| crystal | symmetry | method | 3d-projected local density of states at the Fermi level per eV per vanadium atom | 5d-projected local density of states at the Fermi level per eV per tungsten atom | 4d-projected local density of states at the Fermi level per eV per ruthenium atom |
|---|---|---|---|---|---|
| V₂WRu | P4/mmm, no. 123 | DFT-r2SCAN | 0.48 | 0.24 | 0.25 |